cubic Ca₆In₂N in #225 by r2SCAN meta-GGA -> E_hull 0.0 meV/atom, cohesive energy Ec 3.10 eV/atom, volumetric mass density 3.18 g/cm³
C14H10Cu2N6O in Pc by r2SCAN+rVV10 -> E_hull 274 meV/atom, cohesive energy Ec 5.15 eV/atom, volumetric mass density 1.77 g/cm³
tetragonal TlGaTe₂ in #140 by r2SCAN+rVV10 -> E_hull 0.0 meV/atom, cohesive energy Ec 3.04 eV/atom, volumetric mass density 7.18 g/cm³, formation energy E_f calculated with spin–orbit coupling (SOC) -0.404 eV/atom
triclinic PdS₂Cl₆ in #2 by r2SCAN+rVV10 -> E_hull 4 meV/atom, cohesive energy Ec 2.52 eV/atom, volumetric mass density 2.85 g/cm³
Rb2Te in P63/mmc by r2SCAN+rVV10 -> E_hull 10 meV/atom, cohesive energy Ec 2.58 eV/atom, volumetric mass density 4.00 g/cm³, formation energy E_f calculated with spin–orbit coupling (SOC) -1.183 eV/atom; vs expt.: Rb2Te (phase not stated): density = 3.62 g/cm³ (pycnometric)
orthorhombic NaBiGeO₄ in #62 by r2SCAN meta-GGA -> E_hull 1 meV/atom, cohesive energy Ec 4.37 eV/atom, volumetric mass density 5.98 g/cm³, formation energy E_f calculated with spin–orbit coupling (SOC) -1.641 eV/atom
trigonal Fr₂Pb₂Ge₂O₇ in #164 by r2SCAN meta-GGA -> E_hull 0.0 meV/atom, volumetric mass density 6.83 g/cm³, formation energy E_f calculated with spin–orbit coupling (SOC) -1.690 eV/atom
monoclinic K₃Pb(HF₂)F₆ in #15 by r2SCAN meta-GGA -> E_hull 0.0 meV/atom, cohesive energy Ec 3.70 eV/atom, volumetric mass density 3.66 g/cm³, formation energy E_f calculated with spin–orbit coupling (SOC) -2.549 eV/atom
tetragonal Sr₈Cr₃RuO₁₆ in #97 by r2SCAN+U -> E_hull 0.0 meV/atom, volumetric mass density 5.45 g/cm³
tetragonal Tl₂NbBr₄F₂ in #139 by r2SCAN+rVV10 -> E_hull 0.0 meV/atom, cohesive energy Ec 3.79 eV/atom, volumetric mass density 5.92 g/cm³, formation energy E_f calculated with spin–orbit coupling (SOC) -1.613 eV/atom
triclinic Ba₃NbO₆ in #1 by r2SCAN meta-GGA -> E_hull 93 meV/atom, cohesive energy Ec 5.82 eV/atom, volumetric mass density 5.70 g/cm³
RbTaS3 in P21/m by r2SCAN+rVV10 -> E_hull 5 meV/atom, cohesive energy Ec 5.01 eV/atom, volumetric mass density 4.49 g/cm³, formation energy E_f calculated with spin–orbit coupling (SOC) -1.323 eV/atom